Simulation summary

Calculations on trigonal BiScTeO₆ (P3̄1c, #163) with r²SCAN+rVV10 yield an electron density-of-states effective mass of 0.56 mₑ, a hole DOS mass of 0.64 mₑ, a smallest vertical gap to the next band up among states near the conduction band edge of 0.85 eV, a lightest principal electron mass of 0.51 mₑ, a heaviest principal electron mass of 0.77 mₑ and a magnitude of the exchange splitting of the conduction band edge of 0.00 eV.
Calculations on cubic Ca₃Al₂Si₃O₁₂ (Ia3̄d, #230) with r2SCAN meta-GGA yield an electron density-of-states effective mass of 0.62 mₑ, a hole DOS mass of 10.72 mₑ, a smallest vertical gap to the next band up among states near the conduction band edge of 0.34 eV, a lightest principal electron mass of 0.64 mₑ, a heaviest principal electron mass of 0.64 mₑ and a magnitude of the exchange splitting of the conduction band edge of 0.00 eV.
With r²SCAN+rVV10, we obtain for monoclinic ZrVO₄ (P2/c, #13) an electron density-of-states effective mass of 1.83 mₑ, a hole DOS mass of 2.42 mₑ, a smallest vertical gap to the next band up among states near the conduction band edge of 0.41 eV, a lightest principal electron mass of 2.27 mₑ, a heaviest principal electron mass of 3.50 mₑ and a magnitude of the exchange splitting of the conduction band edge of 0.82 eV.
With r2SCAN meta-GGA, we obtain for monoclinic CuMgBeAlS₄ (Pc, #7) an electron density-of-states effective mass of 0.93 mₑ, a hole DOS mass of 9.07 mₑ, a smallest vertical gap to the next band up among states near the conduction band edge of 0.05 eV, a lightest principal electron mass of 0.34 mₑ, a heaviest principal electron mass of 0.94 mₑ and a magnitude of the exchange splitting of the conduction band edge of 0.00 eV.
Calculations on orthorhombic BaYCuTe₃ (Cmcm, #63) with r²SCAN+rVV10 yield an electron density-of-states effective mass of 0.58 mₑ, a hole DOS mass of 0.54 mₑ, a smallest vertical gap to the next band up among states near the conduction band edge of 0.39 eV, a lightest principal electron mass of 0.29 mₑ, a heaviest principal electron mass of 0.84 mₑ and a magnitude of the exchange splitting of the conduction band edge of 0.00 eV.